DFT results

Ga$_{29}$Mn$_6$ (P$\bar{1}$)
functional: r2SCAN
cell volume V (70 atoms): 1166 Å³

Ga$_4$As$_3$P (P$\bar{4}$3m)
functional: PBE
volume of the unit cell: 183.8 Å³
number of atoms in the cell: 8